Simulation summary

Ag$_2$PdCr$_2$S$_6$ (space group C2/m)
functional: r2SCAN meta-GGA
electrons per atom (filled shells, S 3p): 4.6
band centre from the valence band top (filled shells, S 3p): -3.04 eV

Sr$_2$ScGeS$_5$ (space group Cmc2$_1$)
functional: r2SCAN meta-GGA
electrons per atom (filled shells, Sc 3d): 1.6
electrons per atom (filled shells, Ge 4s): 1.5
band centre from the Fermi level (filled shells, Ge 4s): -9.67 eV
electrons per atom (filled shells, Ge 4p): 2.1
electrons per atom (filled shells, S 3p): 5.0
band centre from the Fermi level (filled shells, S 3p): -4.01 eV

Ti$_8$Ge$_2$C$_3$N$_3$ (space group P$\bar{3}$m1)
functional: r2SCAN meta-GGA
electrons per atom (filled shells, C 2p): 3.3
band centre from the Fermi level (filled shells, C 2p): -3.52 eV
electrons per atom (filled shells, N 2p): 4.2
band centre from the Fermi level (filled shells, N 2p): -5.62 eV

ZnNb$_4$Te$_8$ (space group F$\bar{4}$3m)
functional: r2SCAN+rVV10
electrons per atom (filled shells, Te 5p): 4.3
band centre from the valence band top (filled shells, Te 5p): -2.79 eV

Bi$_6$GeTe$_{10}$ (space group R$\bar{3}$m)
functional: r2SCAN+rVV10
electrons per atom (filled shells, Te 5s): 1.9
band centre from the valence band top (filled shells, Te 5s): -10.84 eV
electrons per atom (filled shells, Te 5p): 4.3
band centre from the valence band top (filled shells, Te 5p): -2.35 eV

Ta3VMoSe10 (space group R3m)
functional: r2SCAN+rVV10
electrons per atom (filled shells, Ta 5d): 3.9
electrons per atom (filled shells, V 3d): 3.8
band centre from the Fermi level (filled shells, V 3d): -2.30 eV
electrons per atom (filled shells, Mo 4d): 5.2
band centre from the Fermi level (filled shells, Mo 4d): -2.87 eV
electrons per atom (filled shells, Se 4p): 4.3

Co$_6$Ni$_5$Ir (space group Cmmm)
functional: r2SCAN meta-GGA
electrons per atom (filled shells, Co 3d): 7.7
band centre from the Fermi level (filled shells, Co 3d): -2.98 eV
electrons per atom (filled shells, Ni 3d): 8.8
band centre from the Fermi level (filled shells, Ni 3d): -2.34 eV
electrons per atom (filled shells, Ir 5d): 8.1
band centre from the Fermi level (filled shells, Ir 5d): -3.61 eV

C$_8$H$_8$ClNO (space group Cc)
functional: r2SCAN+rVV10
electrons per atom (filled shells, N 2p): 3.7
band centre from the valence band top (filled shells, N 2p): -6.01 eV
electrons per atom (filled shells, Cl 3p): 5.1
band centre from the valence band top (filled shells, Cl 3p): -3.08 eV

Ba$_2$RhPt$_3$Ga$_4$ (space group P$\bar{4}$m2)
functional: r2SCAN meta-GGA
electrons per atom (filled shells, Ga 4s): 1.4
band centre from the Fermi level (filled shells, Ga 4s): -6.45 eV
electrons per atom (filled shells, Ga 4p): 2.2
band centre from the Fermi level (filled shells, Ga 4p): -3.27 eV

Zr$_4$NiZn (space group I422)
functional: r2SCAN meta-GGA
electrons per atom (filled shells, Zr 4d): 3.2
band centre from the Fermi level (filled shells, Zr 4d): -1.37 eV
electrons per atom (filled shells, Ni 3d): 8.8
band centre from the Fermi level (filled shells, Ni 3d): -2.18 eV
electrons per atom (filled shells, Zn 3d): 9.9
band centre from the Fermi level (filled shells, Zn 3d): -7.35 eV

C$_{20}$H$_{15}$OPS$_2$ (space group P$\bar{1}$)
functional: r2SCAN+rVV10
electrons per atom (filled shells, C 2p): 2.9
band centre from the valence band top (filled shells, C 2p): -5.18 eV
electrons per atom (filled shells, H 1s): 0.7
band centre from the valence band top (filled shells, H 1s): -6.50 eV
electrons per atom (filled shells, P 3p): 1.8
band centre from the valence band top (filled shells, P 3p): -6.34 eV

LaRuSn3 (space group I4mm)
functional: r2SCAN meta-GGA
electrons per atom (filled shells, Sn 5s): 1.4
band centre from the Fermi level (filled shells, Sn 5s): -7.41 eV
electrons per atom (filled shells, Sn 5p): 2.5
band centre from the Fermi level (filled shells, Sn 5p): -2.89 eV

C$_{28}$H$_{22}$Cl$_2$CuN$_6$O$_2$S$_2$ (space group P$\bar{1}$)
functional: r2SCAN+rVV10
electrons per atom (filled shells, N 2p): 3.4
band centre from the valence band top (filled shells, N 2p): -5.11 eV
electrons per atom (filled shells, H 1s): 0.7
band centre from the valence band top (filled shells, H 1s): -5.95 eV
electrons per atom (filled shells, S 3p): 3.6
band centre from the valence band top (filled shells, S 3p): -4.06 eV

LiFePuO6 (space group P42nm)
functional: r2SCAN+U
electrons per atom (filled shells, O 2p): 4.6
band centre from the valence band top (filled shells, O 2p): -2.57 eV

Pd$_5$Pt$_5$Cu$_2$ (space group C2/m)
functional: r2SCAN meta-GGA
electrons per atom (filled shells, Pd 4d): 9.3
band centre from the Fermi level (filled shells, Pd 4d): -2.82 eV
electrons per atom (filled shells, Pt 5d): 9.0
band centre from the Fermi level (filled shells, Pt 5d): -3.13 eV
electrons per atom (filled shells, Cu 3d): 9.7
band centre from the Fermi level (filled shells, Cu 3d): -2.14 eV

La$_4$MnZn (space group C2/m)
functional: r2SCAN meta-GGA
electrons per atom (filled shells, La 5d): 2.5
band centre from the Fermi level (filled shells, La 5d): -1.06 eV
electrons per atom (filled shells, La 4f): 0.1
band centre from the Fermi level (filled shells, La 4f): -0.71 eV
electrons per atom (filled shells, Mn 3d): 5.4
band centre from the Fermi level (filled shells, Mn 3d): -3.57 eV